Computed values

| formula | space group | method | result |
|---|---|---|---|
| cubic MgZrZn₂ intermetallic | Fm3̄m | HSE06 | volume of the unit cell (16 atoms) 283.7 Å³; volume per atom 17.73 Å³ |
| triclinic CdCu₄S₄Se₄Si₂Zn | P1 | PET-MAD-S 1.6+D3(BJ) (machine-learned potential) | volume of the unit cell 315.2 Å³; number of formula units Z 1 |
| trigonal ordered Sn₀.₁₂₅Si₀.₈₇₅ | P3m1 | r²SCAN | volume of the unit cell 173.7 Å³; number of atoms in the cell 8 |
| tetragonal sodium lanthanum bismuth antimonide Na₂LaBiSb | P4/nmm | PBEsol | volume of the unit cell 295.0 Å³; number of formula units Z 2; volume per atom 29.50 Å³ |
| monoclinic AlAs₂Ga₂N | Cm | r²SCAN | volume of the unit cell (Z = 2) 218.6 Å³ |
| Al6C3N2 | R-3m | r²SCAN | volume of the unit cell (hexagonal axes, 33 atoms) 368.6 Å³; volume per atom 11.17 Å³ |
| tetragonal VMn₂ intermetallic | I4/mmm | PBEsol | volume of the unit cell 66.59 Å³; number of atoms in the cell 6 |
| β′-MoO3 | P21/c | r²SCAN | volume of the unit cell 428.8 Å³; number of atoms in the cell 32 |
| orthorhombic ordered Si₀.₅Ge₀.₅ | Pmma | GFN1-xTB (tight binding) | volume of the unit cell 92.42 Å³; number of atoms in the cell 4; volume per atom 23.10 Å³ |
| BaNpO4 | Pbcm | r2SCAN+U | volume of the unit cell 382.6 Å³; number of atoms in the cell 24 |
| hexagonal NbWCo₆ intermetallic | P6̄m2 | WC | volume of the unit cell 90.98 Å³; number of formula units Z 1 |
| Hf3PtAl3Ge2 | P-62m | r²SCAN | volume of the unit cell 154.6 Å³; number of formula units Z 1 |
| orthorhombic lithium europium rhodium nitride LiEu₂RhN₂ | Pmmm | r²SCAN | volume of the unit cell (6 atoms) 102.2 Å³ |
| rhombohedral AsB₂Sb | R3m | LDA | volume of the unit cell (hexagonal axes) 372.4 Å³; number of atoms in the cell 24 |
| monoclinic aluminum gallium tin telluride AlGa₃Sn₄Te₄ | Pm | r2SCAN+rVV10 | volume of the unit cell 386.7 Å³; number of formula units Z 1; volume per atom 32.23 Å³ |
| ReSi | P213 | MACE-MPA-0 (machine-learned potential) | volume of the unit cell (Z = 4) 111.7 Å³ |